K2AgSb (space group Cmcm)
functional: r²SCAN+rVV10
net moment per formula unit: 0.00 μB

L12 Fe3Ga
functional: revTPSS
net moment per formula unit: 7.01 μB

NaBaScSi2O7 (space group P21/m)
functional: r2SCAN
net moment per formula unit: 0.00 μB

MnFeC (space group P6_3mc)
functional: PBEsol
net moment per formula unit: 0.00 μB

TlYSe2 (space group R3m)
functional: r2SCAN
net moment per formula unit: 0.00 μB

gallium phosphate (space group I-4)
functional: HSE06
net moment per formula unit: 0.00 μB

Mg14SnTe16 (space group Imm2)
functional: r²SCAN+rVV10
net moment per formula unit: 0.00 μB

Co2Pt2Ni3 (space group P-1)
functional: PBEsol
remark: another spin order may be lower
net moment per formula unit: 6.27 μB

Ni7Ti2O11 (space group C2/m)
functional: r2SCAN
remark: the magnetic order is undecided
net moment per formula unit: 2.0 μB

V2TaNbO8 (space group Pm)
functional: PBE
remark: another spin order may be lower
net moment per formula unit: 3.98 μB

barium phosphide (space group Immm)
functional: PBE
net moment per formula unit: 0.00 μB

Cr2VS4 (space group Cm)
functional: r2SCAN
net moment per formula unit: 0.00 μB

MnNi5Al4 (space group P4/mmm)
functional: PBEsol
net moment per formula unit: 4.18 μB

C15 TmPt2
functional: r²SCAN0
remark: 4f moments left out
net moment per formula unit: 0.26 μB

VO3 (space group C2/m)
functional: r²SCAN+rVV10
net moment per formula unit: 0.00 μB

GdNi2 (space group Fd-3m)
functional: r2SCAN
net moment per formula unit: 0.00 μB